Simulation summary

* Sb on H-terminated diamond(111): DFT (r2SCAN) interface energy -0.85 J/m²
* NbGa3 deposited on ZnO(0001): DFT (r2SCAN) interface energy -0.80 J/m²